First-principles data

- rhombohedral Ba2AgAl (space group R3m, No. 160): r²SCAN+rVV10 energy above hull 66 meV/atom, cohesive energy 3.03 eV/atom, states at Fermi level 0.56 per eV per atom, unenhanced Sommerfeld coefficient 5.24 mJ/(mol K²), density 4.17 g/cm³
- hexagonal Y2CuAuO4 (space group P-6m2, No. 187): r2SCAN vibrational entropy (50 K) 28.8 J/(mol K), vibrational entropy (100 K) 72.8 J/(mol K), vibrational entropy (200 K) 149.6 J/(mol K), vibrational entropy (298 K) 209.6 J/(mol K), vibrational entropy (600 K) 334.4 J/(mol K), vibrational entropy (1000 K) 432.8 J/(mol K)
- FeTaO4 (space group P2/c): r²SCAN+U vibrational entropy (50 K) 5.4 J/(mol K), vibrational entropy (100 K) 22.8 J/(mol K), vibrational entropy (200 K) 66.6 J/(mol K), vibrational entropy (298 K) 106.8 J/(mol K), vibrational entropy (600 K) 195.6 J/(mol K), vibrational entropy (1000 K) 268.2 J/(mol K)
- Pt4Ni5, film with its surfaces parallel to the (100) planes, parent-cubic {110} orientation, thickness of about 8 Å, with replacement of the outermost nickel by cobalt: PBEsol+DMFT electronic heat capacity coefficient γ 259.74 mJ/(mol K²)
- tetragonal Fe6GeSi (space group P4/mmm, No. 123): r2SCAN isochoric heat capacity (50 K) 34.4 J/(mol K), isochoric heat capacity (100 K) 99.2 J/(mol K), isochoric heat capacity (200 K) 161.6 J/(mol K), isochoric heat capacity (298 K) 180.8 J/(mol K), isochoric heat capacity (600 K) 194.4 J/(mol K), isochoric heat capacity (1000 K) 197.6 J/(mol K)
- FeCuSbAsS6 (space group R3): PBEsol+DMFT electronic heat capacity coefficient γ 31.46 mJ/(mol K²)
- amorphous Ta79Cu15Ti6: r2SCAN (remark: a learned potential made the glass; some cells are partly ordered) states at Fermi level 0.82 per eV per atom, bare Sommerfeld coefficient 2.3 ×10⁻⁴ k_B/K per atom
- Rh3CuGa4 (space group P4/mmm): PBEsol+DMFT electronic heat capacity coefficient γ 6.328 mJ/(mol K²)
- orthorhombic Zr3PdO (space group Cmcm, No. 63): r2SCAN energy above hull 0.0 meV/atom, cohesive energy 6.28 eV/atom, states at Fermi level 0.52 per eV per atom, unenhanced Sommerfeld coefficient 6.15 mJ/(mol K²), density 7.73 g/cm³
- Sc3GaC (space group Pm-3m): r2SCAN isochoric heat capacity (50 K) 23.0 J/(mol K), isochoric heat capacity (100 K) 58.5 J/(mol K), isochoric heat capacity (200 K) 92.5 J/(mol K), isochoric heat capacity (298 K) 107.0 J/(mol K), isochoric heat capacity (600 K) 119.5 J/(mol K), isochoric heat capacity (1000 K) 123.0 J/(mol K)
- monoclinic NiPS (space group P21/c, No. 14): r2SCAN energy above hull 92 meV/atom, cohesive energy 4.03 eV/atom, states at Fermi level 0.46 per eV per atom, unenhanced Sommerfeld coefficient 3.24 mJ/(mol K²), density 4.25 g/cm³
- orthorhombic CaPd2Pt2Ag (space group Imm2, No. 44): PBEsol+DMFT electronic heat capacity coefficient γ 6.330 mJ/(mol K²)
- cubic Zr3Ni20B6 (space group Fm-3m, No. 225): r2SCAN vibrational entropy (50 K) 32 J/(mol K), vibrational entropy (100 K) 165 J/(mol K), vibrational entropy (200 K) 461 J/(mol K), vibrational entropy (298 K) 693 J/(mol K), vibrational entropy (600 K) 1157 J/(mol K), vibrational entropy (1000 K) 1520 J/(mol K)
- monoclinic SrCN2 (strontium cyanamide) (space group C2/m, No. 12): PET-OMAD-S (machine-learned potential) mean linear thermal expansion coefficient at 300 K 11.16 10⁻⁶/K, mean Grüneisen parameter at 300 K 1.103, heat capacity at constant pressure at 300 K 71.44 J/(mol K), entropy at 298.15 K 87.12 J/(mol K)
- NaH (space group Fm-3m): r²SCAN+rVV10, harmonic ratio of the lowest phonon gap's upper edge to its lower (1 if there is no gap) by r2SCAN 2.25, zero-point energy by r2SCAN 84.2 meV per atom, vibrational entropy at 298 K by r2SCAN 36.8 J/(mol K); vs observed: standard entropy 40.02 J/(mol K) (298 K)
- amorphous Si–Zr–O–N (39.7 at.% Si, 2.5 at.% Zr, 4 at.% O and 53.7 at.% N): r²SCAN+rVV10 (remark: a learned potential made the glass) vibrational entropy at 300 K 1.24 k_B per atom, zero-point energy 110 meV/atom
- rhombohedral LaMgCu17 (space group R3m, No. 160): r2SCAN energy above hull 50 meV/atom, cohesive energy 3.81 eV/atom, states at Fermi level 0.31 per eV per atom, unenhanced Sommerfeld coefficient 14.1 mJ/(mol K²), density 8.10 g/cm³
- orthorhombic SrNiH4 (space group Cmcm, No. 63): r2SCAN energy above hull 12 meV/atom, cohesive energy 3.06 eV/atom, states at Fermi level 0.02 per eV per atom, unenhanced Sommerfeld coefficient 0.30 mJ/(mol K²), density 4.26 g/cm³
- monoclinic ZrTa2VS8 (space group P2/m, No. 10): PBEsol+DMFT electronic heat capacity coefficient γ 48.49 mJ/(mol K²)
- tetragonal Y7Co6Al7 (space group P4/mbm, No. 127): r2SCAN energy above hull 0.0 meV/atom, cohesive energy 4.52 eV/atom, states at Fermi level 0.48 per eV per atom, unenhanced Sommerfeld coefficient 22.6 mJ/(mol K²), density 5.18 g/cm³
- tetragonal CrPt6Cu (space group P4/mmm, No. 123): r2SCAN energy above hull 0.0 meV/atom, cohesive energy 5.43 eV/atom, states at Fermi level 1.08 per eV per atom, unenhanced Sommerfeld coefficient 20.48 mJ/(mol K²), density 18.3 g/cm³, formation energy with spin-orbit coupling -0.228 eV/atom
- α-triniobium octabromide (Nb3Br8): PBEsol+DMFT electronic heat capacity coefficient γ 35.56 mJ/(mol K²)
- tetragonal Ag2CoNiAl4 (space group P4mm, No. 99), with the lattice vectors of Ru2CoNiAl4: PBEsol+DMFT electronic heat capacity coefficient γ 11.376 mJ/(mol K²)
- CoF2 (space group Fm-3m): harmonic phonons (r²SCAN+U, with PBEsol+U's Born charges) most imaginary phonon (negative, or 0 if there is none) by r2SCAN+U 0 cm⁻¹, top of the phonon spectrum by r2SCAN+U 475 cm⁻¹, mean phonon frequency by r2SCAN+U 271 cm⁻¹, ratio of the lowest phonon gap's upper edge to its lower (1 if there is no gap) by r2SCAN+U 1, zero-point energy by r2SCAN+U 50.5 meV per atom, vibrational entropy at 298 K by r2SCAN+U 68.4 J/(mol K); vs observed: CoF2 (tetragonal, P42/mnm): standard entropy 82 J/(mol K) (298 K)
- monoclinic ZnTeO4 (space group P2/c, No. 13): r²SCAN+rVV10, harmonic, at constant volume harmonic heat capacity at 298 K by r2SCAN 110.4 J/(mol K)
- trigonal YSc2As3 (space group P-3m1, No. 164): r2SCAN energy above hull 16 meV/atom, cohesive energy 5.12 eV/atom, states at Fermi level 0.10 per eV per atom, unenhanced Sommerfeld coefficient 1.38 mJ/(mol K²), density 5.10 g/cm³
- orthorhombic Ba2CaRh (space group Immm, No. 71): r²SCAN+rVV10 energy above hull 24 meV/atom, cohesive energy 3.33 eV/atom, states at Fermi level 0.67 per eV per atom, unenhanced Sommerfeld coefficient 6.28 mJ/(mol K²), density 4.16 g/cm³
- tetragonal SrCaCu2F8 (space group I-4, No. 82): r2SCAN isochoric heat capacity (50 K) 60 J/(mol K), isochoric heat capacity (100 K) 139 J/(mol K), isochoric heat capacity (200 K) 227 J/(mol K), isochoric heat capacity (298 K) 260 J/(mol K), isochoric heat capacity (600 K) 288 J/(mol K), isochoric heat capacity (1000 K) 295 J/(mol K)
- tetragonal HfTi2V (space group P4/mmm, No. 123): r2SCAN energy above hull 43 meV/atom, cohesive energy 5.07 eV/atom, states at Fermi level 1.10 per eV per atom, unenhanced Sommerfeld coefficient 10.36 mJ/(mol K²), density 7.50 g/cm³, formation energy with spin-orbit coupling 0.021 eV/atom
- InCrO3 (space group R-3): r²SCAN+U isochoric heat capacity (50 K) 10.0 J/(mol K), isochoric heat capacity (100 K) 32.0 J/(mol K), isochoric heat capacity (200 K) 71.5 J/(mol K), isochoric heat capacity (298 K) 93.5 J/(mol K), isochoric heat capacity (600 K) 115.5 J/(mol K), isochoric heat capacity (1000 K) 121.0 J/(mol K)
- monoclinic Ga2HfO5 (space group P2/m, No. 10): PET-MAD, harmonic, on a structure that the potential relaxed and DFT didn't ratio of the lowest phonon gap's upper edge to its lower (1 if there is no gap) by a learned potential 1, zero-point energy by a learned potential 69.1 meV per atom, vibrational entropy at 298 K by a learned potential 149.6 J/(mol K)
- cubic V6PdSi (space group Pm-3, No. 200): r2SCAN energy above hull 32 meV/atom, cohesive energy 4.90 eV/atom, states at Fermi level 1.22 per eV per atom, unenhanced Sommerfeld coefficient 22.88 mJ/(mol K²), density 6.89 g/cm³